| Formula | Symmetry | System | Functional | Remark | Result |
|---|---|---|---|---|---|
| MnInTiTe3 | P2_1/m | - | r2SCAN+rVV10 | - | mean Bader basin volume V_Bader of Mn 14.3 Å³; mean Bader basin volume V_Bader of In 27.1 Å³; mean Bader basin volume V_Bader of Ti 12.3 Å³; mean Bader basin volume V_Bader of Te 36.5 Å³ |
| amorphous Zn16.3In11.1Sn9.5W2.8O60.3 | - | - | r2SCAN+rVV10 | a learned potential made the glass | harmonic cV at 500 K 0.455 J/(g K); harmonic cV at 600 K 0.469 J/(g K) |
| Bi3AsO7 | P-1 | - | DFT-r2SCAN | - | electron effective mass for density of states calculations 1.3 mₑ; electron effective density of states (Nc) at 300 K 3.7e+19 cm^-3; energy offset of the second conduction band from the first 0.31 eV; effective mass (holes) 3.0 mₑ; hole density-of-states effective mass 3.9 mₑ; effective DOS Nv (T = 300 K) 1.9e+20 cm^-3 |
| Zr3Ni6Zn2 | Im-3m | - | DFT-r2SCAN | - | interband imaginary permittivity ε″ at 3 eV 12; interband imaginary permittivity ε″ at 5 eV 7.9 |
| C16H18Br2Sn | P21 | - | r2SCAN+rVV10 | - | C–H nearest-neighbor distance 1.08 Å; C–C nearest-neighbor distance 1.39 Å; Sn–C nearest-neighbor distance 2.13 Å; Sn–Br nearest-neighbor distance 2.52 Å |
| Zr3V2Ge3 | P6_3/mcm | - | DFT-r2SCAN | metallic, and in good metals electrons carry most of the heat | Pugh's ductility index (B/G) 1.59; longitudinal wave velocity 5.83 km s⁻¹; shear sound velocity 3.41 km s⁻¹; Debye velocity 3.78 km s⁻¹; θ_Debye 434 K; minimum lattice contribution to the thermal conductivity 1.0 W/(m K) |
| MgHg2Zn3S6 | P3m1 | under 2 GPa | DFT-PBEsol | - | theoretical direct gap Eg,dir 0.846 eV |
| Zr4ZnO2 | Cmcm | - | DFT-r2SCAN | - | Zr-4d N(EF) per eV per Zr atom 0.60; Zn-3d N(EF) per eV per Zn atom 0.021; O-2p N(EF) per eV per O atom 0.055 |